DFT results

formula; space group; method; unit cell volume (40 atoms) [Å³]; volume per atom [Å³]
cubic Pb2TiBaO6; F-43m; r²SCAN; 556.1; 13.90